Calculated properties

* V₂TiNa₂S₆ in C2/m, no. 12: r2SCAN current spin polarisation P 100 %
* TiRbBr₃ in P1̄, no. 2: r²SCAN+U+rVV10 and HSE06 high-frequency dielectric constant 3.26, ionic dielectric constant 4.32, refraction index 1.81, refractive index anisotropy (Δn) 0.140, below-gap reflectance 0.082, electronic polarizability 15.8 Å³ per formula unit
* a-La₀.₅₁Al₀.₃₄Zr₀.₁₅O₁.₂₂N₀.₂₃: r²SCAN+rVV10 (remark: a learned potential made the glass) material density 5.25 g/cm^3
* Li₂KAs in Pmmn, no. 59: r²SCAN with spin–orbit coupling r2SCAN gap with SOC 1.19 eV
* Pb2Sn2S3Se in P4mm, neutral Se-on-S antisite (site 1 of 3), 32-atom cell, from the pure elements: LDA defect formation energy 0.13 eV
* PuLi₂Cs₂O₆ in R3̄m, no. 166: r2SCAN 2p orbital population per O atom (occupied states) 4.7, DOS-weighted average of E − E_VBM over occupied O 2p states -1.70 eV
* Nb₅C₄N in R3̄m, no. 166: HSE06 enthalpy of formation -0.77 eV per atom
* Ta₃HfSi₂ in Fmm2, no. 42: r2SCAN total magnetic moment per atom 0.00 Bohr magnetons per atom
* InGaZnO₄ (indium gallium zinc oxide) in P2/m, no. 10, N on the O site adjacent to a Ga vacancy, an ordered alloy: HSE06 (remark: the host may rearrange around N_O–v_Ga(+2)) defect magnetic moment μ in the q = +2 state 0 μ_B
* ZrGa₂Br₄Cl₂ in C2/m, no. 12: r²SCAN+rVV10 nearest-neighbour Zr–Cl distance 2.45 Å, nearest-neighbour Zr–Br distance 2.64 Å, nearest-neighbour Ga–Br distance 2.92 Å
* InZnScLu in I4/mmm, no. 139, +3% biaxial strain in the (110) plane, other dimensions held: PET-MAD-S 1.6 (machine-learned potential) ΔE vs. the undeformed cell 16.44 meV atom⁻¹, mean in-plane stress σ∥ (positive = tensile) 3.851 GPa
* Cs3Na3MgI8 in R-3m: r²SCAN+rVV10 5p orbital population per Cs atom (occupied states) 6.0, DOS-weighted average of E − E_VBM over occupied Cs 5p states -7.36 eV, 5p orbital population per I atom (occupied states) 5.7, DOS-weighted average of E − E_VBM over occupied I 5p states -0.84 eV
* In0.625Ga0.375As/In0.125Al0.6875Ga0.1875As0.5625Sb0.4375 on InP(001): HSE06 with spin–orbit coupling conduction band step from In₀.₆₂₅Ga₀.₃₇₅As to In₀.₁₂₅Al₀.₆₈₇₅Ga₀.₁₈₇₅As₀.₅₆₂₅Sb₀.₄₃₇₅ 1.04 eV, valence band step from In₀.₁₂₅Al₀.₆₈₇₅Ga₀.₁₈₇₅As₀.₅₆₂₅Sb₀.₄₃₇₅ to In₀.₆₂₅Ga₀.₃₇₅As -0.0646 eV, computed band gap Eg of In₀.₆₂₅Ga₀.₃₇₅As 0.536 eV, computed band gap Eg of In₀.₁₂₅Al₀.₆₈₇₅Ga₀.₁₈₇₅As₀.₅₆₂₅Sb₀.₄₃₇₅ 1.51 eV
* GdSbBr₆ in C2, no. 5: r²SCAN+rVV10 on-site magnetic moment m_Gd 6.97 μ_B
* ZnAu₄Ca₅ in P4/mmm, no. 123: r2SCAN lightness in the CIE L*a*b* color space 73, CIE 1976 a* coordinate 21, CIELAB b* (+ yellow, − blue) 4, chroma (C*ab) 21
* Ti₃SiGe in Cmcm, no. 63: LDA average volume per atom 15.7 A^3/atom
* PbLiSb in P4/nmm, no. 129: r²SCAN+rVV10 electric field gradient Vzz at Sb 4.84 ×10²¹ V/m², EFG asymmetry parameter η at the Sb site 0.00, size of the Sb NMR quadrupolar coupling CQ 63.5 MHz, position of the highest-frequency peak in the antimony NQR spectrum 19.1 MHz
* tetragonal GeO₂(100)/hexagonal SrCuAs(0001) interface, coincidence cell 3: r²SCAN+rVV10 with HSE06 band edges valence band step from SrCuAs to GeO₂ -3.80 eV, conduction band step from SrCuAs to GeO₂ -0.579 eV
* PtCuCaSi₂ in I4̄m2, no. 119, +2.4% biaxial strain in the (001) plane, other dimensions held: HSE06 (remark: without LO-TO splitting) highest Γ-point phonon frequency 352 cm⁻¹
* Al₃Ti₂Hf₂ in P6/mmm, no. 191: r2SCAN Fermi-level DOS including spin-orbit effects 0.43 per eV per atom, spin-orbit-corrected cohesive energy E_coh 5.04 eV per atom
* C_(Ge,Si) at the PtSi(110)/Si₀.₅Ge₀.₅(111) interface, 1.25×10¹⁴ per cm²: r2SCAN (remark: another sort of site lies lower; the Fermi level reaches a band edge; an idealized interface; this method failed its lab check) ΔΦBn (doped − undoped) -0.01 eV
* In₄Ir₂La₃ in P6̄, no. 174: r2SCAN compression modulus 82 GPa
* Dy₃NS₃ in Pnma, no. 62: r2SCAN high-frequency dielectric constant 6.43, ionic dielectric constant 11.9, refraction index 2.54, refractive index anisotropy (Δn) 0.045, below-gap reflectance 0.189, electronic polarizability 22.5 Å³ per formula unit
* Sn₄Ag₆PdSi₆As₁₂ in I4̄3m, no. 217: r2SCAN D_calc 5.74 g/cm^3, decomposition energy (negative if stable) 77 meV atom⁻¹, E_coh 3.37 eV per atom